Computed values

[HSE] KPN₂ (Fd-3m): unit-cell volume = 408.0 Å³, number of atoms in the cell = 32